DFT results

Ca₂CoZrO₆ in P2₁/c, monoclinic by r2SCAN+U -> electron effective mass along a 0.61 m₀, electron m* (∥ b) 0.64 m₀, out-of-plane (⊥ ab) electron effective mass m* 2.1 m₀